- MnAl2O4 spinel (space group Fd-3m), (110) surface, ending in half a plane of Al over O: r2SCAN+U lowest empty surface level below the bottom of the conduction band 1.15 eV, isotropic surface stress f (tensile positive) 1.4 N/m
- Th3N4 (space group R-3m), electrons: r2SCAN+SOC maximum PF/τ at 300 K 22 ×10¹⁰ W/(m K² s), maximum PF/τ at 600 K 48 ×10¹⁰ W/(m K² s), maximum PF/τ at 900 K 65 ×10¹⁰ W/(m K² s)
- Ba$_{2}$HSb (space group R$\bar{3}$m): r2SCAN+rVV10 theoretical density 5.05 g/cm3, ΔE vs. competing phases 202 meV/atom, cohesion energy 3.32 eV per atom
- wurtz-stannite AgCd$_{2}$GaSe$_{4}$: r2SCAN and r2SCAN+rVV10 refractive index for polarisation parallel to the a-axis 2.612, n (E ∥ b) 2.611, n (E ∥ c) 2.633